First-principles data

IrLuBaRbO6 in F-43m by DFT-r2SCAN -> shear modulus 88.3 GPa, Young's modulus 221 GPa
Pd(111) on β-YF3-type YF3(111) by r²SCAN+rVV10 with HSE06 band edges -> electron barrier 4.87 eV
AuIrCa6 in P-31c by DFT-r2SCAN -> formation energy -0.4 eV/atom
molybdenum(III) chloride in R-3c by RPA@r²SCAN (remark: not the ground state) -> formation energy -0.9 eV/atom; vs lab value: MoCl3 (monoclinic): formation enthalpy -393 kJ/mol (298 K)
GaEu3Na3Sb4 in P63mc by r²SCAN+rVV10 -> electrons per atom (filled shells, Eu 5d) 1.5, electrons per atom (filled shells, Eu 4f) 6.9, band centre from the Fermi level (filled shells, Eu 4f) -0.32 eV, electrons per atom (filled shells, Ga 4s) 1.0, band centre from the Fermi level (filled shells, Ga 4s) -7.63 eV, electrons per atom (filled shells, Ga 4p) 2.0
ordered Ga0.5Al0.5P0.625As0.375 in Pmm2, pressure: 4 GPa by GFN1-xTB (tight binding) -> volume 21 Å³/atom
Fe3NbTi2 in P4/mmm by r²SCAN + spin-orbit coupling -> orbital moments (spins along a, Nb) -0.013 μB
FeYB2 (112) surface in Pnma by DFT-r2SCAN -> work function 3.5 eV
α-PbO2-type GeO2 in Pbcn by DFT-r2SCAN -> highest polar longitudinal frequency 807 cm-1
FeBiSr2O6 in I4/m by r²SCAN+U -> field gradient Vzz (Sr) -6.10 ×10²¹ V/m², field gradient's asymmetry (Sr) 0.00, quadrupole coupling size (Sr) 45.0 MHz, highest NQR line (Sr) 7.50 MHz, field gradient Vzz (Bi) 2.63 ×10²¹ V/m², field gradient's asymmetry (Bi) 0.00
Pt3S2Te2Se2, sheet, ε_biax = +1% in plane by DFT-r2SCAN -> electron affinity 4.4 eV
ThCu2Cs2Se4 in C2/m by r²SCAN + spin-orbit coupling -> valence spin splitting 0.00 meV, valence spin splitting coefficient α 0.00 eV Å, conduction spin splitting 0.00 meV, conduction spin splitting coefficient α 0.00 eV Å
NiIrZrMg in F-43m by DFT (LDA) -> computed band gap 0.0 eV
I-42d CuGaS2(101) on P63mc ZnO(11-20) by r²SCAN+rVV10 -> work of separation 0.887 J/m², shortest distance across 1.91 Å, interface dipole 0.510 eV
GaYRb2Br6 in P21/c by r²SCAN+rVV10 -> field gradient Vzz (Ga) 0.73 ×10²¹ V/m², field gradient's asymmetry (Ga) 0.32, quadrupole coupling size (Ga) 3.02 MHz, highest NQR line (Ga) 1.54 MHz
MgTe in R3m by r²SCAN+rVV10 -> highest phonon frequency 292 cm-1, highest longitudinal phonon frequency at gamma 292 cm-1, mean phonon frequency 160 cm-1, Debye temperature of the mean phonon frequency 307 K, widest phonon gap 107 cm-1, zero point energy 29.8 meV/atom; vs lab value: MgTe (phase not stated): zone-centre LO phonon 292 cm⁻¹ (300 K, Raman spectroscopy)
orthorhombic barium metatitanate, under +3% shear between [010] and [100] by vdW-DF-C09 -> energy relative to the unstrained cell 4.681 meV/atom, shear stress 3.899 GPa
ZnCd2Se2S in Cmc21, substitutional N on the Se site by r²SCAN+rVV10 with HSE06 band edges (remark: further charges may be stable) -> unpaired electrons (charge 0) 1, unpaired electrons (charge -1) 0.00
ordered SnZrS3.5Se0.5 in P3m1 by DFT-PBEsol -> computed band gap 0.4 eV
sodium metathioborate in R-3c, substitutional Be on the B site, Δμ at the growth limit of lowest defect ΔHf by r²SCAN with HSE06 band edges -> formation energy with Fermi level in mid gap 0.31 eV
Ru3LaSi7 in R-3c by DFT-r2SCAN -> electrons per atom (filled shells, Si 3p) 2.6, band centre from the Fermi level (filled shells, Si 3p) -4.14 eV
YCeK2O4 in P2/m by r²SCAN+U shifted to the HSE06 gap -> computed onset above band gap 0.12 eV, onset of direct absorption at 10 per μm 6.29 eV, direct absorption at 589 nm 0.00 per μm, efficiency of an ideal solar cell 0.5 μm thick by direct absorption 5.8 %
IrV7 in I4/mmm by DFT-PBEsol -> formation energy -0.3 eV/atom
TaPt8 in I4/mmm, -0.8% uniaxial strain along [100] by PET-OMat-S (machine-learned potential) -> lowest optical phonon at the zone centre (negative if imaginary) 92.80 cm⁻¹